DFT results

CaAgVO4 in Pnma by r2SCAN+U, harmonic → ω_upper/ω_lower of the lowest-lying phonon gap (r2SCAN+U, 1 if none) 1.69, r2SCAN+U ZPE 61.8 meV atom⁻¹, S_vib (298 K, r2SCAN+U) 173.6 J/(mol K)
CoGa2 in Fddd by r2SCAN → E_hull 63 meV atom⁻¹, cohesive energy 3.61 eV atom⁻¹, DOS at the Fermi level 0.49 per eV per atom, bare Sommerfeld coefficient 3.48 mJ/(mol K²), density 7.83 g/cc
La8Ni2C in C2/m by r2SCAN → E_hull 43 meV atom⁻¹, cohesive energy 4.54 eV atom⁻¹, DOS at the Fermi level 0.99 per eV per atom, bare Sommerfeld coefficient 25.7 mJ/(mol K²), density 6.18 g/cc
ScMg5Pd4 in P4/mmm by r2SCAN → E_hull 77 meV atom⁻¹, cohesive energy 3.47 eV atom⁻¹, DOS at the Fermi level 0.44 per eV per atom, bare Sommerfeld coefficient 10.4 mJ/(mol K²), density 5.72 g/cc
Mn2MoSi in No. 12 by PBEsol+DMFT → γ_el 5.100 mJ/(mol K²)
CoHfSi in No. 62 by PBEsol+DMFT → γ_el 5.769 mJ/(mol K²)
Co2HfNi2Zn2Zr in No. 115 by PBEsol+DMFT → γ_el 18.720 mJ/(mol K²)
NiPd5Sc6 in No. 71 by r2SCAN → E_hull 5 meV atom⁻¹, cohesive energy 4.94 eV atom⁻¹, DOS at the Fermi level 0.60 per eV per atom, bare Sommerfeld coefficient 17.0 mJ/(mol K²), density 6.80 g/cc